Simulation summary

Calculations on Ta on Zr's site in ZrF4 [P21/c] with r2SCAN with HSE06 band edges (remark: further charges may be stable) yield a zero phonon line (hole capture at charge 0) of 6.28 eV, a relaxation energy (hole capture at charge 0) of 1.44 eV, a mean phonon energy (hole capture at charge 0) of 72 meV, a lower bound on the Huang Rhys factor (hole capture at charge 0) of 20.1, a classical barrier to nonradiative capture (hole capture at charge 0) of 4.06 eV and an emission peak if radiative (hole capture at charge 0) of 4.84 eV.
Calculations on a C_Bi center in Bi2Ca6AsP [P21/c] with r2SCAN+rVV10 with HSE06 band edges yield a zero phonon line (hole capture at charge -1) of 0.78 eV, a relaxation energy (hole capture at charge -1) of 0.38 eV, a mean phonon energy (hole capture at charge -1) of 26 meV, a lower bound on the Huang Rhys factor (hole capture at charge -1) of 14.8, a classical barrier to nonradiative capture (hole capture at charge -1) of 0.10 eV and an emission peak if radiative (hole capture at charge -1) of 0.39 eV.
Calculations on a N_O center in ZnBaP2O7 [P-1] (Wyck. 2i, x/a = 0.27, y/b = 0.63, z/c = 0.09) with r2SCAN with HSE06 band edges yield a zero phonon line (electron capture at charge 0) of 4.14 eV, a relaxation energy (electron capture at charge 0) of 1.48 eV, a mean phonon energy (electron capture at charge 0) of 90 meV, a lower bound on the Huang Rhys factor (electron capture at charge 0) of 16.5, a classical barrier to nonradiative capture (electron capture at charge 0) of 1.20 eV and an emission peak if radiative (electron capture at charge 0) of 2.66 eV.
Calculations on a Cr_Zn center in ZnHgSe2 [Pna21] with r2SCAN+rVV10 with HSE06 band edges yield a zero phonon line (hole capture at charge 0) of 0.80 eV, a relaxation energy (hole capture at charge 0) of 0.23 eV, a mean phonon energy (hole capture at charge 0) of 18 meV, a lower bound on the Huang Rhys factor (hole capture at charge 0) of 12.6, a classical barrier to nonradiative capture (hole capture at charge 0) of 0.35 eV and an emission peak if radiative (hole capture at charge 0) of 0.57 eV.
Calculations on a Co_Zr center in ZrCa2O4 [Pbam] with r2SCAN with HSE06 band edges (remark: further charges may be stable) yield a zero phonon line (hole capture at charge -2) of 3.12 eV, a relaxation energy (hole capture at charge -2) of 0.99 eV, a mean phonon energy (hole capture at charge -2) of 59 meV, a lower bound on the Huang Rhys factor (hole capture at charge -2) of 16.7, a classical barrier to nonradiative capture (hole capture at charge -2) of 1.14 eV and an emission peak if radiative (hole capture at charge -2) of 2.13 eV.
With r2SCAN with HSE06 band edges, we obtain for interstitial Sr in α-SrCN2 [Pnma] (remark: further charges may be stable) a zero phonon line (hole capture at charge +1) of 3.09 eV, a relaxation energy (hole capture at charge +1) of 1.18 eV, an emission peak if radiative (hole capture at charge +1) of 1.92 eV and an emission width at 300 K (hole capture at charge +1) of 0.62 eV.
Calculations on a Li_Sr center in Sr2NF [Fd-3m] with r2SCAN with HSE06 band edges (remark: further charges may be stable) yield a zero phonon line (electron capture at charge 0) of 1.69 eV, a relaxation energy (electron capture at charge 0) of 0.57 eV, a mean phonon energy (electron capture at charge 0) of 43 meV, a lower bound on the Huang Rhys factor (electron capture at charge 0) of 13.3, a classical barrier to nonradiative capture (electron capture at charge 0) of 0.54 eV and an emission peak if radiative (electron capture at charge 0) of 1.11 eV.
Calculations on a V_Ga center in GaInN2 [Pmc21] with r2SCAN with HSE06 band edges yield a zero phonon line (electron capture at charge +2) of 0.91 eV, a relaxation energy (electron capture at charge +2) of 0.52 eV, a mean phonon energy (electron capture at charge +2) of 55 meV, a lower bound on the Huang Rhys factor (electron capture at charge +2) of 9.4 and a classical barrier to nonradiative capture (electron capture at charge +2) of 0.07 eV.
With r2SCAN with HSE06 band edges, we obtain for a V_K center in Ruddlesden-Popper Zn2K3F7 (Wyckoff 4e, x = 0, y = 0, z = 0.18) (remark: further charges may be stable) a zero phonon line (electron capture at charge 0) of 5.12 eV, a relaxation energy (electron capture at charge 0) of 1.48 eV, a mean phonon energy (electron capture at charge 0) of 61 meV, a lower bound on the Huang Rhys factor (electron capture at charge 0) of 24.2, a classical barrier to nonradiative capture (electron capture at charge 0) of 2.24 eV and an emission peak if radiative (electron capture at charge 0) of 3.64 eV.
With r2SCAN with HSE06 band edges, we obtain for F on O's site in NbO(AsO4) [P4/n] (site 2c at 0.25 0.25 0.73) (remark: further charges may be stable) a zero phonon line (hole capture at charge 0) of 4.02 eV, a relaxation energy (hole capture at charge 0) of 0.69 eV, a mean phonon energy (hole capture at charge 0) of 93 meV, a lower bound on the Huang Rhys factor (hole capture at charge 0) of 7.4, a classical barrier to nonradiative capture (hole capture at charge 0) of 4.01 eV and an emission peak if radiative (hole capture at charge 0) of 3.33 eV.
Calculations on O vacancy in SrZrO3 [Pnma] (site 4c at 0.48 0.25 0.57) with r2SCAN with HSE06 band edges (remark: further charges may be stable) yield a zero phonon line (hole capture at charge +1) of 3.60 eV, a mean phonon energy (hole capture at charge +1) of 53 meV and an emission peak if radiative (hole capture at charge +1) of 2.52 eV.
With HSE06, we obtain for a Nb_Zr center in TiZrPb2O6 [R3m] a zero phonon line (hole capture at charge 0) of 3.28 eV, a relaxation energy (hole capture at charge 0) of 1.00 eV, a mean phonon energy (hole capture at charge 0) of 73 meV, a classical barrier to nonradiative capture (hole capture at charge 0) of 1.29 eV, an emission peak if radiative (hole capture at charge 0) of 2.28 eV and an emission width at 300 K (hole capture at charge 0) of 0.68 eV.
With r2SCAN with HSE06 band edges, we obtain for a Sn_Bi center in YBiP2O8 [I-4m2] (remark: further charges may be stable) a zero phonon line (electron capture at charge 0) of 3.54 eV, a relaxation energy (electron capture at charge 0) of 1.35 eV, a mean phonon energy (electron capture at charge 0) of 71 meV, a lower bound on the Huang Rhys factor (electron capture at charge 0) of 18.9 and an emission peak if radiative (electron capture at charge 0) of 2.19 eV.
Calculations on a Hf_Ag center in HfAgCsTe3 [P21/m] with r2SCAN+rVV10 with HSE06 band edges yield a zero phonon line (electron capture at charge +2) of 0.60 eV, a relaxation energy (electron capture at charge +2) of 0.34 eV, a mean phonon energy (electron capture at charge +2) of 10 meV, a lower bound on the Huang Rhys factor (electron capture at charge +2) of 32.9 and a classical barrier to nonradiative capture (electron capture at charge +2) of 0.05 eV.
With r2SCAN with HSE06 band edges, we obtain for an Al_Si center in triclinic CaSi2O5 (Wyck. 1a, frac. coords. 0 0 0) (remark: further charges may be stable) a zero phonon line (electron capture at charge 0) of 5.32 eV, a relaxation energy (electron capture at charge 0) of 1.61 eV, a mean phonon energy (electron capture at charge 0) of 81 meV, a lower bound on the Huang Rhys factor (electron capture at charge 0) of 19.8, a classical barrier to nonradiative capture (electron capture at charge 0) of 2.12 eV and an emission peak if radiative (electron capture at charge 0) of 3.70 eV.
Calculations on a P_N center in SrSi6N8 [Imm2] (4c site (0.21, 0, 0.56)) with r2SCAN with HSE06 band edges yield a zero phonon line (electron capture at charge +1) of 3.31 eV, a mean phonon energy (electron capture at charge +1) of 75 meV and an emission peak if radiative (electron capture at charge +1) of 2.58 eV.
Calculations on O vacancy in inverse spinel Mg2SnO4 [Imma] (site 8h at 0 0.02 0.24) with r2SCAN with HSE06 band edges (remark: further charges may be stable) yield a zero phonon line (hole capture at charge +1) of 2.45 eV, a relaxation energy (hole capture at charge +1) of 1.33 eV, a mean phonon energy (hole capture at charge +1) of 48 meV, a lower bound on the Huang Rhys factor (hole capture at charge +1) of 27.6, a classical barrier to nonradiative capture (hole capture at charge +1) of 0.24 eV and an emission peak if radiative (hole capture at charge +1) of 1.12 eV.
Calculations on a Hf_Y center in YAG (Al5Y3O12) with HSE06 (remark: further charges may be stable) yield a zero phonon line (hole capture at charge 0) of 5.50 eV, a relaxation energy (hole capture at charge 0) of 0.94 eV, a mean phonon energy (hole capture at charge 0) of 74 meV, a lower bound on the Huang Rhys factor (hole capture at charge 0) of 12.7, a classical barrier to nonradiative capture (hole capture at charge 0) of 5.56 eV and an emission peak if radiative (hole capture at charge 0) of 4.56 eV.
Calculations on a H_S center in 2H-WS2 [P63/mmc] with r2SCAN+rVV10 with HSE06 band edges yield a zero phonon line (hole capture at charge -1) of 1.01 eV, a relaxation energy (hole capture at charge -1) of 0.16 eV, a mean phonon energy (hole capture at charge -1) of 58 meV, a lower bound on the Huang Rhys factor (hole capture at charge -1) of 2.7, a classical barrier to nonradiative capture (hole capture at charge -1) of 1.17 eV and an emission peak if radiative (hole capture at charge -1) of 0.86 eV.
With HSE06, we obtain for a Fe_Zn center in ZnSe a zero phonon line (electron capture at charge +1) of 2.09 eV, a relaxation energy (electron capture at charge +1) of 0.25 eV, a mean phonon energy (electron capture at charge +1) of 25 meV, a lower bound on the Huang Rhys factor (electron capture at charge +1) of 10.1, a classical barrier to nonradiative capture (electron capture at charge +1) of 3.34 eV and an emission peak if radiative (electron capture at charge +1) of 1.84 eV.
With r2SCAN+rVV10 with HSE06 band edges, we obtain for a V_Si center in Ca2SiSe4 [Pnma] (remark: further charges may be stable) a zero phonon line (electron capture at charge +1) of 2.27 eV, a relaxation energy (electron capture at charge +1) of 0.73 eV, an emission peak if radiative (electron capture at charge +1) of 1.54 eV and an emission width at 300 K (electron capture at charge +1) of 0.47 eV.
Calculations on Li on Ca's site in CaSi(BO3)2 [R-3] with r2SCAN with HSE06 band edges (remark: further charges may be stable) yield a zero phonon line (electron capture at charge 0) of 6.04 eV, a relaxation energy (electron capture at charge 0) of 1.52 eV, a mean phonon energy (electron capture at charge 0) of 100 meV, a lower bound on the Huang Rhys factor (electron capture at charge 0) of 15.2, a classical barrier to nonradiative capture (electron capture at charge 0) of 3.35 eV and an emission peak if radiative (electron capture at charge 0) of 4.52 eV.
Calculations on a V_N center in pyrite-type PtN2 with r2SCAN with HSE06 band edges (remark: further charges may be stable) yield a zero phonon line (hole capture at charge -1) of 1.35 eV, a relaxation energy (hole capture at charge -1) of 0.05 eV, an emission peak if radiative (hole capture at charge -1) of 1.29 eV and an emission width at 300 K (hole capture at charge -1) of 0.12 eV.
Calculations on a Bi_Ag center in BiAgSCl2 [Cmcm] with r2SCAN with HSE06 band edges (remark: further charges may be stable) yield a zero phonon line (hole capture at charge +1) of 1.69 eV, a relaxation energy (hole capture at charge +1) of 0.99 eV, a mean phonon energy (hole capture at charge +1) of 16 meV, a lower bound on the Huang Rhys factor (hole capture at charge +1) of 62.5, a classical barrier to nonradiative capture (hole capture at charge +1) of 0.12 eV and an emission peak if radiative (hole capture at charge +1) of 0.70 eV.
Calculations on a Zn_Sb center in ZnBa2Sb2 [Ibam] with r2SCAN+rVV10 with HSE06 band edges yield a zero phonon line (hole capture at charge 0) of 0.46 eV, a relaxation energy (hole capture at charge 0) of 0.24 eV, a mean phonon energy (hole capture at charge 0) of 11 meV, a lower bound on the Huang Rhys factor (hole capture at charge 0) of 21.4 and a classical barrier to nonradiative capture (hole capture at charge 0) of 0.05 eV.
With r2SCAN with HSE06 band edges, we obtain for a S_O center in baddeleyite (ZrO2) (Wyckoff 4e, x = 0.43, y = 0.17, z = 0.66) (remark: further charges may be stable) a zero phonon line (electron capture at charge +2) of 2.76 eV, a relaxation energy (electron capture at charge +2) of 1.98 eV, a mean phonon energy (electron capture at charge +2) of 42 meV, a lower bound on the Huang Rhys factor (electron capture at charge +2) of 47.0 and a classical barrier to nonradiative capture (electron capture at charge +2) of 0.08 eV.
With r2SCAN with HSE06 band edges, we obtain for a Nb_Hf center in HfO2 [P42/nmc] a zero phonon line (hole capture at charge 0) of 3.94 eV, a relaxation energy (hole capture at charge 0) of 1.08 eV, a mean phonon energy (hole capture at charge 0) of 68 meV, a lower bound on the Huang Rhys factor (hole capture at charge 0) of 15.9 and an emission peak if radiative (hole capture at charge 0) of 2.86 eV.
Calculations on a Ni_Zn center in Zn4SeS3 [R3m] (Wyck. 3a, frac. coords. 0 0 0) with r2SCAN with HSE06 band edges yield a zero phonon line (hole capture at charge -1) of 2.00 eV, a relaxation energy (hole capture at charge -1) of 0.22 eV, a mean phonon energy (hole capture at charge -1) of 28 meV, a lower bound on the Huang Rhys factor (hole capture at charge -1) of 7.9, a classical barrier to nonradiative capture (hole capture at charge -1) of 3.59 eV and an emission peak if radiative (hole capture at charge -1) of 1.78 eV.
With r2SCAN with HSE06 band edges, we obtain for a Mn_In center in In2Sr2O5 [C2/m] (remark: further charges may be stable) a zero phonon line (hole capture at charge 0) of 1.80 eV and a classical barrier to nonradiative capture (hole capture at charge 0) of 0.07 eV.
Calculations on a V_In center in wolframite NbInO4 with r2SCAN with HSE06 band edges (remark: further charges may be stable) yield a zero phonon line (electron capture at charge +1) of 2.85 eV, a relaxation energy (electron capture at charge +1) of 1.40 eV, an emission peak if radiative (electron capture at charge +1) of 1.46 eV and an emission width at 300 K (electron capture at charge +1) of 0.83 eV.
With r2SCAN with HSE06 band edges, we obtain for a Cr_Zn center in VZn2BiO6 [P-1] (Wyck. 2i, x/a = 0.28, y/b = 0.39, z/c = 0.67) a zero phonon line (hole capture at charge +1) of 2.12 eV, a relaxation energy (hole capture at charge +1) of 0.97 eV, a mean phonon energy (hole capture at charge +1) of 73 meV, a lower bound on the Huang Rhys factor (hole capture at charge +1) of 13.3, a classical barrier to nonradiative capture (hole capture at charge +1) of 0.34 eV and an emission peak if radiative (hole capture at charge +1) of 1.15 eV.
Calculations on a H_i center in TiHf3O8 [P-1] with HSE06 yield a zero phonon line (hole capture at charge 0) of 3.47 eV, a relaxation energy (hole capture at charge 0) of 1.12 eV, an emission peak if radiative (hole capture at charge 0) of 2.35 eV and an emission width at 300 K (hole capture at charge 0) of 0.70 eV.